Computed values

HfZrVN2 (Cm, #8) | MACE-MPA-0 (machine-learned potential) | cell volume V: 257.4 Å³ | number of formula units Z: 4 | volume per atom: 12.87 Å³
Co3Si (Pm-3m, #221) | HSE06 hybrid DFT | cell volume V (4 atoms): 46.19 Å³ | volume per atom: 11.55 Å³
Zr3Pb (Pm-3m, #221) | r2SCAN meta-GGA | cell volume V (Z = 1): 91.36 Å³
Co3(BO3)2 (I-43m) | r2SCAN+U | cell volume V: 577.3 Å³ | number of atoms in the cell: 44
Ca2RhGa7 (P-4m2) | r2SCAN meta-GGA | cell volume V: 189.3 Å³ | number of formula units Z: 1 | volume per atom: 18.93 Å³
Ta2SnAs3 (Cm, #8) | r2SCAN+rVV10 | cell volume V: 229.0 Å³ | number of formula units Z: 2 | volume per atom: 19.08 Å³
Ta2Au2C (R-3m) | SevenNet-l3i5 (machine-learned potential) | cell volume V (hexagonal axes): 236.9 Å³ | number of formula units Z: 3
ScNb2O6 (P21/c) | MACE-MPA-0 (machine-learned potential) | cell volume V: 223.0 Å³ | number of atoms in the cell: 18